La6Ag2Au in P-3m1 / r2SCAN meta-GGA / D(E_F) 0.92 per eV per atom